compound; space group; system; functional; remark; result
LuPd5Al4; P4/mmm; -; rev-vdW-DF2; doubtful: it includes the strain energy of another functional's geometry; formation energy per atom -0.86 eV per atom
SrAcAlS4; P21/m; -; r²SCAN+rVV10; -; "energy above the convex hull 30 meV per atom; energy of cohesion 5.22 eV per atom; ρ_calc 4.43 g cm⁻³; ΔHf (incl. SOC) -2.103 eV per atom"
GaCsH4; #62; -; HSE06 hybrid DFT; -; theoretical E_gap 5.95 eV
Er3Si5/Cd2SeTe(001) Schottky junction; -; -; r²SCAN with HSE06 band edges; "this method failed a lab check: a barrier's change between two contacts on one III–V crystal; this method failed a lab check: a barrier's change between two nitrides or other such compounds on Si or Ge; 4f levels left out"; "n-type Schottky barrier height -0.473 eV; p-type Schottky barrier height 1.57 eV"
CuV2O6 (copper metavanadate); #2; uniaxial [001] strain of +2%; r2SCAN meta-GGA; -; volume 12.6 Å^3/atom
Mg2CaP2; #164; holes in the valence band; HSE06 + SOC; -; "peak thermoelectric power factor per relaxation time at 300 K 8.2 ×10¹⁰ W/(m K² s); peak thermoelectric power factor per relaxation time at 600 K 27 ×10¹⁰ W/(m K² s); peak thermoelectric power factor per relaxation time at 900 K 50 ×10¹⁰ W/(m K² s)"
C8H10Cl2MnN4O2(0 1 0) surface; #15; terminated by 2 Cl, with 4 H (out of C2H4N2), 2 H, 2 O (out of MnC2H2O2), MnC2H2 (out of MnC2H2O2), C2N2 (out of C2H4N2) and 2 C beneath, from the bulk band edges; HSE06 hybrid DFT; -; surface ionization potential (IP) 6.98 eV
GaScMgO4; #74; H interstitial (H_i); r²SCAN with HSE06 band edges; -; "transition level ε(+/-) measured from the VBM 4.17 eV; transition level ε(+/-) measured down from the CBM 0.61 eV"
Ca2Tl3Al; Cm; -; r2SCAN meta-GGA; -; formation energy per atom -0.32 eV per atom
Bi3PtSr; #31; -; r²SCAN+rVV10; -; volume 29.8 Å^3/atom
Co19Zr5P12; #189; -; r2SCAN meta-GGA; -; "⟨q_Bader⟩(Zr) 1.75 e; ⟨q_Bader⟩(Co) 0.03 e; ⟨q_Bader⟩(P) -0.77 e"
Pd2Se3S; #12; -; HSE06 hybrid DFT; -; theoretical E_gap 0.00 eV